DFT results

The (10-10) surface of Mn3Ni (P63/mmc) (12.8 Å film) was studied in MEAM (force field), where its surface formation energy equals 1.5 J m⁻².
Within r2SCAN+rVV10, the (111) surface of BaSe (Pm-3m) (ending in half a plane of Ba over Se) is found to have a surface formation energy of 0.6 J m⁻².